{"compound": "cubic Mg6CoO8", "space_group": "Fm-3m", "method": "r2SCAN+U", "magnetic moment [μB/formula unit]": 0.00}
{"compound": "hexagonal Fe6Ge2B", "space_group": "P-62m", "method": "r²SCAN", "magnetic moment [μB per formula unit]": 13.71}